DFT results

Q: What does GGA-PBEsol give for GaAl<sub>2</sub>SbAs<sub>2</sub> (Imm2)?
A: The unit cell volume is 297.3 Å³ and the number of formula units Z is 2.